crystal, symmetry, functional, unit-cell volume [Å³], number of atoms in the cell
Ta₂Nb₂Se₃S₃, Pm, PBEsol, 184.0, 10